Simulation summary

Sr4Sb2N(100) slab (I4/mmm), 5.0 Å thick film; HISS (remark: doubtful: it includes the strain energy of another functional's geometry); surface energy 0.58 J/m²
(NH4)3Ta2(NH)3Cl7 (Cmcm); r2SCAN+rVV10 shifted to the HSE06 gap; onset of direct absorption at 1 per μm 3.36 eV; theoretical onset above band gap 0.04 eV; onset of direct absorption at 10 per μm 3.73 eV; direct absorption at 589 nm 0.00 per μm; efficiency of an ideal solar cell 0.5 μm thick by direct absorption 1.9 %